Task: estimate the r2SCAN meta-GGA result for NiPd4Al [Cmmm].
Answer: Fermi-level density of states 0.51 per eV per atom

Q: What does r2SCAN meta-GGA give for AgPdSe4 [P2/c]?
A: The Fermi-level density of states is 0.69 per eV per atom.

Q: What does r2SCAN meta-GGA give for BaNiCuAs2 [I-4m2]?
A: The Fermi-level density of states is 0.57 per eV per atom.

Q: What does r2SCAN meta-GGA give for MoCr2Ni9 [P4/mmm]?
A: The Fermi-level density of states is 0.86 per eV per atom.

Q: What does r2SCAN meta-GGA give for Ti3MoGa [Cmcm]?
A: The Fermi-level density of states is 0.91 per eV per atom.

Task: estimate the r2SCAN meta-GGA result for TaPd8Al2 [Immm].
Answer: Fermi-level density of states 0.32 per eV per atom

Q: What does r2SCAN meta-GGA give for MnPdPt2 [P4/mmm]?
A: The Fermi-level density of states is 0.79 per eV per atom.

Q: What does r²SCAN+rVV10 give for AgSBr3 [P-1]?
A: The Fermi-level density of states is 0.28 per eV per atom.

Task: estimate the r²SCAN+rVV10 result for Sr8IrAu2 [C2/m].
Answer: Fermi-level density of states 0.69 per eV per atom

Q: What does r2SCAN meta-GGA give for Ti12GaSn3 [Pmmm]?
A: The Fermi-level density of states is 0.83 per eV per atom.

Task: estimate the r2SCAN meta-GGA result for SrMg2Si2 [P21/m].
Answer: Fermi-level density of states 0.15 per eV per atom

Task: estimate the r2SCAN meta-GGA result for Y3GeSe2 [Immm].
Answer: Fermi-level density of states 0.27 per eV per atom